Simulation summary

formula	space group	method	energy of Mn²⁺'s emission from r2SCAN+U [eV]
Ca5Mg4(AsO4)6	I4_122, tetragonal	r²SCAN+U, scaled to measurement	1.94